Calculated properties

| Compound | Symmetry | Functional | Result |
|---|---|---|---|
| half-Heusler BiCoHf | F$\bar{4}$3m | r²SCAN+rVV10 | volume of the unit cell 230.1 Å³; number of formula units Z 4 |
| Cd$_2$PdY$_3$ | P4/mmm | PBEsol | volume of the unit cell (Z = 1) 141.3 Å³ |